First-principles data

Within r2SCAN, tetragonal ytterbium nickel germanide (YbNi2Ge2) in #139 (remark: doubtful: two programs disagree under PBEsol) is found to have a density of states within about 0.2 eV of the Fermi level of 0.595 states/eV per atom. Within LDA, tetragonal intermetallic Ru2CuAl in #123 is found to have a density of states within about 0.2 eV of the Fermi level of 0.796 states/eV per atom, a mean Fermi velocity of 3.961 10⁵ m/s, a shear modulus (Hill average) of 111.6 GPa, a Young's modulus (Hill average) of 291.0 GPa, an elastic constant C11 of 448.4 GPa and an elastic constant C12 of 83.20 GPa. SrAgIn in Imm2 was studied in MVS, where its density of states within about 0.2 eV of the Fermi level equals 0.475 states/eV per atom. monoclinic Al3GaN3As in #8 (external pressure of 2 GPa) was studied in r2SCAN, where its density of states within about 0.2 eV of the Fermi level equals 0.068 states/eV per atom. Sc2Ir in I4/mmm was studied in PBEsol, where its density of states within about 0.2 eV of the Fermi level equals 1.010 states/eV per atom, its mean Fermi velocity equals 2.981 10⁵ m/s, its shear modulus (Hill average) equals 44.68 GPa, its Young's modulus (Hill average) equals 114.8 GPa, its elastic constant C11 equals 181.6 GPa and its elastic constant C12 equals 31.15 GPa. rhombohedral intermetallic Y2Ru3Li in #166 was studied in r2SCAN, where its density of states within about 0.2 eV of the Fermi level equals 1.016 states/eV per atom. Within HISS, the (001) face of orthorhombic titanium tantalum germanide (Ti2TaGe6) in #21 (13.5 Å thick film) is found to have a density of states within about 0.2 eV of the Fermi level of 0.451 states/eV per atom. Within TM, MnPd2Ga in Fm-3m is found to have a density of states within about 0.2 eV of the Fermi level of 0.475 states/eV per atom, a mean Fermi velocity of 6.592 10⁵ m/s, a spin polarisation near the Fermi level of -19.56 % and a largest spin moment on one atom of 3.836 μB.